{"formula": "Ta3CrAl2C2", "sg": "P3m1", "xc": "GGA-PBEsol", "unit cell volume [Å³]": 106.8, "number of formula units Z": 1, "volume per atom [Å³]": 13.35}
{"formula": "Ag3Zn", "sg": "Pm-3m", "xc": "PET-OMAD-S (machine-learned potential)", "unit cell volume (Z = 1) [Å³]": 63.53, "volume per atom [Å³]": 15.88}
{"formula": "Ba3MoN4", "sg": "Pbca", "xc": "HSE06 hybrid DFT", "unit cell volume [Å³]": 1377, "number of formula units Z": 8}
{"formula": "Ag4Cu2AsPSe8", "sg": "C2", "xc": "PET-OMat-S+D3(BJ) (machine-learned potential)", "unit cell volume [Å³]": 746.6, "number of formula units Z": 2}
{"formula": "Mg3ZnO4", "sg": "P4/mmm", "xc": "GGA-PBE", "unit cell volume [Å³]": 79.49, "number of formula units Z": 1}
{"formula": "CuAu3", "sg": "Pmmm", "xc": "EAM (force field)", "unit cell volume (4 atoms) [Å³]": 61.60}
{"formula": "LaRh2In2B", "sg": "P4/mmm", "xc": "r2SCAN meta-GGA", "unit cell volume [Å³]": 113.6, "number of formula units Z": 1}
{"formula": "Rh2MgP", "sg": "Fm-3m", "xc": "r2SCAN meta-GGA", "unit cell volume (16 atoms) [Å³]": 214.6, "volume per atom [Å³]": 13.41}
{"formula": "AlGe2Sb", "sg": "I-42d", "xc": "GGA-PBEsol", "unit cell volume (Z = 4) [Å³]": 420.3}
{"formula": "Pt2CaSrGe2Si4", "sg": "Amm2", "xc": "r²SCAN-L", "unit cell volume [Å³]": 381.4, "number of atoms in the cell": 20}
{"formula": "Au2MgBaSi2", "sg": "P-3m1", "xc": "GGA-PBEsol", "unit cell volume (Z = 1) [Å³]": 126.5}
{"formula": "AlIn2AsP2", "sg": "P2", "xc": "r²SCAN+rVV10", "unit cell volume (72 atoms) [Å³]": 1759}
{"formula": "cubic perovskite cesium lead fluoride", "xc": "GGA-PBEsol", "unit cell volume [Å³]": 113.8, "number of formula units Z": 1, "volume per atom [Å³]": 22.76}
{"formula": "PbBa4O5", "sg": "I4/m", "xc": "rSCAN", "unit cell volume [Å³]": 407.3, "number of atoms in the cell": 20}
{"formula": "PbSr2Rb2Te", "sg": "P4mm", "xc": "r2SCAN meta-GGA", "unit cell volume (6 atoms) [Å³]": 290.8}
{"formula": "Cd5SSeTe3", "sg": "R3m", "xc": "HSE06 hybrid DFT", "unit cell volume (hexagonal axes) [Å³]": 958.8, "number of formula units Z": 3, "volume per atom [Å³]": 31.96}